{"compound": "trigonal ordered ZnGaAlAs₂Se₀.₅S₀.₅", "space_group": "P3m1", "method": "HSE06 hybrid DFT", "net magnetization [Bohr magnetons per atom]": 0.00}
{"compound": "cubic iron monosilicide", "space_group": "Pm3̄m", "system": "biaxial ε_∥ = +2%, (111) plane", "method": "PET-MAD-S 1.6 (machine-learned potential)", "E_strain [meV atom⁻¹]": 11.88, "average in-plane normal stress (+ tensile, − compressive) [GPa]": 9.059}
{"compound": "Ti3NbB4", "space_group": "Amm2", "method": "r2SCAN meta-GGA", "imaginary part of the dielectric constant due to interband transitions at 0.5 eV": 17, "imaginary part of the dielectric constant due to interband transitions at 0.75 eV": 15, "imaginary part of the dielectric constant due to interband transitions at 1 eV": 17, "imaginary part of the dielectric constant due to interband transitions at 1.25 eV": 16, "imaginary part of the dielectric constant due to interband transitions at 1.5 eV": 18, "imaginary part of the dielectric constant due to interband transitions at 2 eV": 19}
{"compound": "hexagonal PdAu₃", "space_group": "P6₃/mmc", "system": "using the Au₃Cu cell parameters", "method": "vdW-DF3-opt1", "density of states N(E) averaged over approximately E_F ± 0.2 eV [states/eV per atom]": 0.304}
{"compound": "monoclinic VNaCsCl₆", "space_group": "C2", "method": "r²SCAN+U+rVV10", "magnetic polarization J [T]": 0.040}
{"compound": "Mg2Si2AsP3", "space_group": "C2", "method": "r2SCAN meta-GGA", "wavenumber of the most intense infrared band [cm^-1]": 472, "intensity of the strongest IR band [km/mol]": 788, "total intensity of the IR-active modes [km/mol]": 3567, "highest polar LO phonon frequency [cm^-1]": 508}
{"compound": "trigonal Be₃Au₂Pd", "space_group": "P3̄m1", "method": "r2SCAN meta-GGA", "V/N [Å^3/atom]": 12.2}
{"compound": "monoclinic ZrAg₂I₈", "space_group": "C2/m", "method": "r²SCAN+rVV10", "occupation n_4d per Ag atom": 9.8, "occupied Ag 4d band center relative to the valence band maximum [eV]": -3.30, "occupation n_4d per Zr atom": 2.7, "occupation n_5p per I atom": 5.2, "occupied I 5p band center relative to the valence band maximum [eV]": -1.93}
{"compound": "ZrRuSn", "space_group": "P4/nmm", "method": "r2SCAN meta-GGA", "maximum ρλ over the transport axes [×10⁻¹⁶ Ω m²]": 31.8}
{"compound": "monoclinic ZnTlLiTe₂", "space_group": "C2/m", "method": "r²SCAN+rVV10", "V/N [Å^3/atom]": 28.2}
{"compound": "bcc Nb(110)/tetragonal Ba₃In₂O₆(001)", "method": "r²SCAN+rVV10", "remark": "this method failed a lab check: work of separation", "work of separation (WoS) [J/m²]": 1.76}
{"compound": "orthorhombic IrFe₅Ti₆", "space_group": "Immm", "method": "r2SCAN meta-GGA", "bulk elastic modulus [GPa]": 91}
{"compound": "tetragonal RuFeV₁₄", "space_group": "P4/mmm", "method": "r2SCAN meta-GGA", "V/N [Å^3/atom]": 13.0}
{"compound": "cubic Sn₆SiO₈", "space_group": "F4̄3m", "method": "r2SCAN meta-GGA", "occupation n_5s per Sn atom": 1.6, "occupied Sn 5s band center relative to the valence band maximum [eV]": -4.64, "occupation n_5p per Sn atom": 1.2, "occupied Sn 5p band center relative to the valence band maximum [eV]": -3.48, "occupation n_3p per Si atom": 0.9, "occupied Si 3p band center relative to the valence band maximum [eV]": -5.67}
{"compound": "cubic RuYNaH₆", "space_group": "F4̄3m", "system": "Mg-on-Y substitution (Mg_{Y})", "method": "r²SCAN with HSE06 band edges", "remark": "further charges may be stable", "no-phonon line energy for electron trapping by the defect in charge state 0 [eV]": 2.65, "reorganization energy for electron capture by the q = 0 defect [eV]": 0.76, "average vibrational quantum for electron capture by a centre of charge 0 [meV]": 68, "S (Huang–Rhys, lower bound) for e⁻ capture at q = 0": 11.2, "classical CC-diagram barrier to nonradiative electron trapping by a defect of charge 0 [eV]": 1.17, "PL peak position for radiative electron capture by the 0 charge state [eV]": 1.89}
{"compound": "glassy Al-Ti-Sr-Hf-O (cation ratio Al:Ti:Sr:Hf = 60:20:13:7)", "method": "r²SCAN+rVV10", "remark": "a learned potential made the glass", "density [g cm⁻³]": 4.055, "Young's modulus [GPa]": 118.538, "mean cation coordination number": 5.254, "mean bond length [Å]": 2.017, "ΔE_form [eV atom⁻¹]": -3.305}